According to vdW-DF-cx, Bi3Te4 (space group R-3m) has a ρ of 8.03 g/cm3, a formation energy with respect to competing phases of 47 meV per atom and a density of states at the Fermi level of 0.47 per eV per atom.
According to r2SCAN, Sc2CoIrGa4 (space group Amm2) has a ρ of 8.01 g/cm3.
According to r2SCAN+rVV10, Rb4MnS4 (space group P4_2/nmc) has a ρ of 3.08 g/cm3.
According to r2SCAN, Li2ZnGeTe2Se2 (space group P1) has a ρ of 4.422 g/cm3, a mean nearest-neighbor separation of 2.488 Å, a unit-cell edge length a of 6.138 Å, a length of lattice vector b of 6.142 Å, a lattice parameter c of 6.998 Å and a mean Li-site bond distance (CN = 4) of 2.671 Å.